Computed values

compound; space group; theory; electrons per atom (filled shells, Ga 4p); band centre from the Fermi level (filled shells, Ga 4p) [eV]
tetragonal Fe₂GaTi₃; P4/mmm, #123; r2SCAN; 2.6; -3.12